First-principles data

CaAgIn (space group #139) | GGA-PBEsol | elastic constant C33: 86.48 GPa | elastic constant C44: 17.63 GPa | Drude plasma energy (mean over directions): 4.501 eV | Drude plasma energy (in the basal plane): 5.344 eV | Drude plasma energy (along c): 1.917 eV | resistivity times mean free path, ρλ (mean over directions): 17.54 10⁻¹⁶ Ω m²
Ti2Mo3Si4 (space group #14) | AM05 (remark: doubtful: it includes the strain energy of another functional's geometry) | formation energy: -0.66 eV per atom
CdAlSbTe (space group R3m), Al vacancy | r2SCAN+rVV10 with HSE06 band edges (remark: further charges may be stable) | unpaired electrons (charge +1): 0.00 | unpaired electrons (charge -2): 1 | unpaired electrons (charge -3): 0.00
Mg6Ga3SiGe2 (space group C2) | HSE06 hybrid DFT | volume: 19.8 Å³ per atom
MgIr2Cu (space group C2/m) | r2SCAN meta-GGA | plasma frequency: 4.84 eV | rms Fermi velocity: 4.08 ×10⁵ m/s | resistivity times mean free path: 10.8 ×10⁻¹⁶ Ω m² | lowest plasma frequency: 2.82 eV | highest plasma frequency: 6.30 eV | resistivity times mean free path along best axis: 7.43 ×10⁻¹⁶ Ω m²
bismuth orthoborate (BiBO3) (space group #14), chlorine substitutional on oxygen, site 4e at 0.17 0.62 0.47, in the growth that favours it most | r2SCAN with HSE06 band edges (remark: further charges may be stable) | formation energy with Fermi level in mid gap: 2.94 eV
CsBe2H5 (space group #213) | HSE06 hybrid DFT | calculated least direct gap: 6.38 eV | calculated band gap with spin-orbit coupling: 6.34 eV
Y4ScSe5 (space group I4/mmm) | r2SCAN meta-GGA | resistivity times mean free path along worst axis: 15.7 ×10⁻¹⁶ Ω m²
Sr3V1.5Ti0.5O7 (space group #139), randomly mixed alloy | r2SCAN+U | mixing energy: -7.5 meV/atom | interaction parameter: -0.240 eV per shared site | density: 5.19 g/cm³ | volume above Vegard's law: 0.0 %
Li2PdGa (space group #216) | r2SCAN meta-GGA | resistivity rise at 300 K: 0.37 % per K | resistivity at 77 K: 1.5 μΩ cm | resistivity of 8nm wire along best of three axes at 300 K: 20 μΩ cm | current weighted mean free path at 300 K: 9.9 nm | Drude lifetime at 300 K: 9.6 fs | electronic thermal conductivity by Wiedemann Franz at 300 K: 83 W/(m K)
IGZO (InGaZnO4) (space group #10), complex of a vacant zinc site and a nitrogen substitutional on oxygen, an ordered alloy | r2SCAN meta-GGA (remark: N_O–v_Zn(+3) can rearrange into a lower defect; the host may rearrange around N_O–v_Zn(+3); N_O–v_Zn(+2) can rearrange into a lower defect; the host may rearrange around N_O–v_Zn(+2); N_O–v_Zn can rearrange into a lower defect) | transition level above valence band (+3/+2): 0.65 eV
BaTaVO6 (space group P3), holes | HSE06+SOC | highest power factor over relaxation time (300 K): 16 ×10¹⁰ W/(m K² s) | highest power factor over relaxation time (600 K): 29 ×10¹⁰ W/(m K² s) | highest power factor over relaxation time (900 K): 31 ×10¹⁰ W/(m K² s)